Calculated properties

When monoclinic SnGe₉ (space group Cm) is calculated with MACE-MPA-0 (machine-learned potential) (remark: without LO-TO splitting), the maximum zone-center phonon frequency (no LO-TO splitting) is 261 cm^-1. We ran MACE-MPA-0 (machine-learned potential) on cubic ScPdCdZn (space group F4̄3m) (remark: without LO-TO splitting) and found that its maximum zone-center phonon frequency (no LO-TO splitting) is 192 cm^-1. When rhombohedral Ba₃Co₁₀O₁₇ (space group R3̄m) is calculated with r2SCAN+U (remark: without LO-TO splitting), the maximum zone-center phonon frequency (no LO-TO splitting) is 724 cm^-1. When monoclinic NiPdAg₂O₄ (space group P2/m) (+1% biaxial strain in the (001) plane) is calculated with PET-MAD-S 1.6 (machine-learned potential) (remark: without LO-TO splitting), the maximum zone-center phonon frequency (no LO-TO splitting) is 670 cm^-1. We ran DFT (r2SCAN) on tetragonal LaCuAl₂Ga (space group I4mm) (+3% biaxial strain in the (001) plane) (remark: without LO-TO splitting) and found that its maximum zone-center phonon frequency (no LO-TO splitting) is 280 cm^-1. When orthorhombic Li₂B₃O₄F₃ (space group P2₁2₁2₁) is calculated with DFT (r2SCAN) (remark: without LO-TO splitting), the maximum zone-center phonon frequency (no LO-TO splitting) is 1492 cm^-1. We ran DFT (PBEsol) on cubic Mn₂CoAl (space group F4̄3m) (+1.5% shear strain between [110] and [001]) (remark: doubtful; without LO-TO splitting) and found that its maximum zone-center phonon frequency (no LO-TO splitting) is 388 cm^-1. When Sr3CuTa2O9 (space group C2/m) is calculated with DFT (r2SCAN) (remark: has imaginary modes; without LO-TO splitting), the maximum zone-center phonon frequency (no LO-TO splitting) is 872 cm^-1.